Computed values

Ir2PtNiSi4 in Amm2 by N12 => cell volume V (Z = 2) 209.3 Å³, volume per atom 13.08 Å³
AlIn3N4 in C2/m, #12 by PET-OMat-S (machine-learned potential) => cell volume V 383.3 Å³, number of formula units Z 4
marcasite RuP2 by PET-MAD-S 1.6+D3(BJ) (machine-learned potential) => cell volume V (Z = 2) 86.04 Å³
La4Y2Sb3P in Amm2 by PET-OMAD-S (machine-learned potential) => cell volume V 580.4 Å³, number of formula units Z 2
BiPtRhLi in F-43m, #216 by GGA-PBEsol => cell volume V 261.0 Å³, number of atoms in the cell 16, volume per atom 16.31 Å³
MnBaO2 in P3_121, #152 by r²SCAN => cell volume V 207.5 Å³, number of atoms in the cell 12
AlGaHgSiAs4 in I-4, #82 by r²SCAN => cell volume V 374.6 Å³, number of atoms in the cell 16
Zn2PN3 in Cmc21 by r²SCAN => cell volume V (Z = 4) 250.6 Å³
rock-salt NaCl in Fm-3m, #225 by r²SCAN => cell volume V 176.0 Å³, number of atoms in the cell 8, volume per atom 22.00 Å³
SbAlP2 in R3m, #160 by PBE+D3 => cell volume V (hexagonal axes, Z = 3) 306.3 Å³, volume per atom 25.53 Å³
SnSr4I4 in C2/m, #12 by r2SCAN+rVV10 => cell volume V (Z = 2) 759.4 Å³
SnGe5N8 in F-43m, #216 by PET-MAD-S 1.6 (machine-learned potential) => cell volume V (56 atoms) 584.8 Å³
AlB4N3As2 in R3m, #160 by PET-MAD-S 1.6 (machine-learned potential) => cell volume V (hexagonal axes) 299.7 Å³, number of atoms in the cell 30
InCuAgHf in F-43m, #216 by OFR2 => cell volume V 275.4 Å³, number of atoms in the cell 16, volume per atom 17.21 Å³
SrSe in Fm-3m, #225 by r²SCAN => cell volume V (8 atoms) 246.8 Å³
MoTi2ZrN4 in R3m, #160 by GGA-PBEsol => cell volume V (hexagonal axes) 241.1 Å³, number of atoms in the cell 24
Cu2AlSi4O11(OH) in P1 by r2SCAN+U+rVV10 => cell volume V (Z = 1) 219.2 Å³
CoY3O6 in Cmc2_1, #36 by r2SCANh => cell volume V (40 atoms) 527.2 Å³, volume per atom 13.18 Å³
AlInMgO4 in R3m, #160 by GGA-PBE => cell volume V (hexagonal axes, 21 atoms) 241.9 Å³
CaSrCl3 in Cmmm, #65 by r²SCAN => cell volume V 623.6 Å³, number of formula units Z 4
InCuTe2 in I-42d, #122 by r2SCAN+D4 => cell volume V 478.9 Å³, number of formula units Z 4
beta-VNaO3 in Pnma, #62 by r2SCAN+rVV10 => cell volume V 265.4 Å³, number of atoms in the cell 20
ZrTa2C in Cmmm by r2SCAN+rVV10 => cell volume V (Z = 2) 129.1 Å³
Al3Pd in P2_1/m, #11 by PET-MAD-S 1.6 (machine-learned potential) => cell volume V 120.9 Å³, number of formula units Z 2